{"compound": "Re3C", "space_group": "P63/mmc", "method": "PBEsol, quasi-harmonic to first order, at constant pressure, with the electrons' part, if any", "molar heat capacity C_p at 300 K using the PBEsol functional [J/(mol K)]": 87.6}
{"compound": "zinc-blende cadmium(II) selenide (CdSe)", "space_group": "#216", "method": "PBEsol, quasi-harmonic to first order, at constant pressure", "molar heat capacity C_p at 300 K using the PBEsol functional [J/(mol K)]": 48.2, "observed": "CdSe (P63mc): heat capacity 49.58 J/(mol K) (single crystal, 300 K)"}